DFT (PBEsol) gives SnGe5SeTe5 (Cm) (+1.5% uniaxial strain along [001]) an electron band mass of 0.22 m₀.
r²SCAN+rVV10 gives PtIn2Bi2Se2 (C2/m, monoclinic) a mean Bader effective charge QB of Pt of -1.05 e, a mean Bader effective charge QB of In of 0.90 e, a mean Bader effective charge QB of Bi of 0.48 e and a mean Bader effective charge QB of Se of -0.85 e.
r²SCAN+rVV10 with HSE06 band edges gives the tetragonal LaOF(001)/loellingite FeAs2(101) heterojunction a valence band offset Ev(LaOF) − Ev(FeAs2) of -2.26 eV and a conduction band offset Ec(LaOF) − Ec(FeAs2) of 2.81 eV.
DFT (r2SCAN) predicts that Na3Pb2NpS6 (C2/m, monoclinic) has a S 3p orbital occupancy per atom of 4.7 and an occupied S 3p band center relative to the valence band maximum of -1.97 eV.
Boltzmann equation in r²SCAN+rVV10 predicts that Mg2Cd3Se5 (I-4m2, tetragonal) has a r2SCAN Boltzmann-transport lattice thermal conductivity anisotropy (highest/lowest direction) at 300 K of 1.36, a 300 K lattice thermal conductivity (LTC) in the lowest-κ direction from r2SCAN Boltzmann transport calculations of 3.85 W m-1 K-1, a r2SCAN+vdW average phonon linewidth-to-frequency ratio at 300 K of 1.5 % and a mean κ_lat at T = 300 K obtained by solving the phonon Boltzmann equation with r2SCAN force constants of 4.77 W m-1 K-1.
rev-vdW-DF2 gives HfAuIn (Cmcm) a calculated band gap of 0.0 eV.
PET-OMAD-S (machine-learned potential) predicts that Ta2Nb (I4/mmm) has a ΔEf of 0.0 eV/atom.
DFT (r2SCAN) gives Li2AgSbS4 (I-4, tetragonal) (at 300 K) an ω at 50% κph accumulation of 22 1/cm and an ω at 90% κph accumulation of 73 1/cm.